crystal, space group, functional, result
Cs2Cl, R-3m, vdW-DF-cx, energy per unit area required to peel a layer from the bulk 18.8 meV/Å^2
BaPbF4, "P4/nmm, No. 129", rev-vdW-DF2, energy per unit area required to peel a layer from the bulk 14.6 meV/Å^2
La2GeI2, "R-3m, No. 166", vdW-DF3-opt2, energy per unit area required to peel a layer from the bulk 13.8 meV/Å^2
AlSbO3, R-3, optB86b-vdW, energy per unit area required to peel a layer from the bulk 16.0 meV/Å^2
RhI2Br, "C2/m, No. 12", r2SCAN+rVV10, "energy per unit area required to peel a layer from the bulk 14.7 meV/Å^2; depth of the highest occupied state below the vacuum level in an isolated layer 5.97 eV; net magnetic moment per unit area of a freestanding monolayer 0 μB per nm²; calculated ΔE (lowest direct gap − fundamental gap, free-standing 1L) 0.04 eV; calculated band gap increase from bulk to freestanding monolayer 0.46 eV"
TaTe4I, "P-1, No. 2", r2SCAN+rVV10, "energy per unit area required to peel a layer from the bulk 18.0 meV/Å^2; depth of the highest occupied state below the vacuum level in an isolated layer 5.34 eV; net magnetic moment per unit area of a freestanding monolayer 0 μB per nm²; calculated ΔE (lowest direct gap − fundamental gap, free-standing 1L) 0.08 eV; calculated band gap increase from bulk to freestanding monolayer 0.29 eV"
Sr2N, "R-3m, No. 166", rev-vdW-DF2, energy per unit area required to peel a layer from the bulk 55.8 meV/Å^2; depth of the highest occupied state below the vacuum level in an isolated layer 3.47 eV; net magnetic moment per unit area of a freestanding monolayer 0 μB per nm²; calculated band gap increase from bulk to freestanding monolayer 0.00 eV; work function difference ΔΦ between the two faces of a free-standing layer 0.00 eV
TaTeSe, "P3m1, No. 156", r2SCAN+rVV10, energy per unit area required to peel a layer from the bulk 24.2 meV/Å^2